Computed values

Tl7Se8 (Fm-3m); r2SCAN; cell volume per atom: 28 Å³ per atom
alpha-TiCl3 (R-3), sheet, 2 layers; PBE+D3(BJ); cleavage energy: 0.2 J/m2
Th<sub>5</sub>Si<sub>3</sub>N (P6<sub>3</sub>/mcm, no. 193), compare: mixture; PBE; PBE band gap: 0.00 eV
Lu(SeO<sub>3</sub>)F (P2<sub>1</sub>/m, no. 11); HSE06; calculated E<sub>g</sub> (direct): 5.52 eV
rock-salt BaTe (Fm-3m), +1% biaxial strain in the (110) plane; mBJ; calculated energy band gap: 2.2 eV
rhombohedral BiI3 (R-3); r2SCAN+rVV10; exfoliation energy: 11.8 meV Å⁻²
CaCu2 (I4/mmm); r2SCAN; N(E) within ~0.2 eV of E<sub>F</sub>: 0.408 states/eV per atom; average v<sub>F</sub>: 5.801 10⁵ m/s
CsRbAu (Cmcm, no. 63); r2SCAN, for the best-conducting or the mean polarisation; first plasmon energy E<sub>p</sub> (best-conducting or mean polarisation): 1.60 eV